Calculations on Ni3Sn4 [R-3m] with r2SCAN meta-GGA yield an isochoric heat capacity (50 K) of 58.8 J/(mol K), an isochoric heat capacity (100 K) of 121.8 J/(mol K), an isochoric heat capacity (200 K) of 158.2 J/(mol K), an isochoric heat capacity (298 K) of 166.6 J/(mol K), an isochoric heat capacity (600 K) of 172.9 J/(mol K) and an isochoric heat capacity (1000 K) of 173.6 J/(mol K). Experimentally, Ni3Sn4 (C2/m) has a heat capacity of 177 J/(mol K) (298 K).
Calculations on Pa8S17Zr [C2/m] with r2SCAN meta-GGA yield an energy above hull of 0.0 meV/atom, a cohesive energy of 6.03 eV/atom, a states at Fermi level of 0.66 per eV per atom, an unenhanced Sommerfeld coefficient of 40.3 mJ/(mol K²), a density of 6.93 g/cm³ and a formation energy with spin-orbit coupling of -1.917 eV/atom.
With PBEsol+DMFT, we obtain for CdNbPt2 [P4/mmm] an electronic heat capacity coefficient γ of 4.084 mJ/(mol K²).
Calculations on Cu5GeIn [P4/mmm] with r2SCAN meta-GGA yield an energy above hull of 92 meV/atom, a cohesive energy of 3.60 eV/atom, a states at Fermi level of 0.31 per eV per atom, an unenhanced Sommerfeld coefficient of 5.04 mJ/(mol K²) and a density of 8.41 g/cm³.
Calculations on Mn2TiV3(PO4)6 [R3] with r2SCAN meta-GGA yield an energy above hull of 3 meV/atom, a cohesive energy of 5.69 eV/atom, a states at Fermi level of 0.20 per eV per atom, an unenhanced Sommerfeld coefficient of 16.9 mJ/(mol K²) and a density of 3.33 g/cm³.
Calculations on Zn2FeSbO6 [R3] with r²SCAN+U yield a vibrational entropy (50 K) of 10 J/(mol K), a vibrational entropy (100 K) of 44 J/(mol K), a vibrational entropy (200 K) of 124 J/(mol K), a vibrational entropy (298 K) of 193 J/(mol K), a vibrational entropy (600 K) of 343 J/(mol K) and a vibrational entropy (1000 K) of 465 J/(mol K).
With r²SCAN, harmonic, at constant volume, we obtain for orthorhombic O12Sc2W3 a harmonic heat capacity at 298 K by r2SCAN of 314 J/(mol K).
Calculations on Br8CsCu2V [C2/m] with r²SCAN+rVV10 yield an energy above hull of 97 meV/atom, a cohesive energy of 3.03 eV/atom, a states at Fermi level of 0.60 per eV per atom, an unenhanced Sommerfeld coefficient of 16.9 mJ/(mol K²) and a density of 4.44 g/cm³.